DFT (r2SCAN) run on Li2PdIn (F-43m) (remark: metallic, and in good metals electrons carry most of the heat) finished: electronic thermal conductivity LσT at 300 K (Wiedemann–Franz) = 86 W/m-K, bulk modulus divided by modulus of rigidity = 3.03, P-wave velocity VP = 3.95 km s⁻¹, transverse sound velocity = 1.89 km s⁻¹, vm = 2.13 km s⁻¹, Debye temperature θD = 251 K, minimum lattice thermal conductivity = 0.68 W/m-K